DFT results

According to DFT (r2SCAN), PtRhCr (space group I4mm, No. 107) has a wavelength (dip in reflectance) of 420 nm and a reflectance (dip in reflectance) of 63 %.